Computed values

Au4Ca3Ge2 in C2/m / r2SCAN / bulk modulus: 69 GPa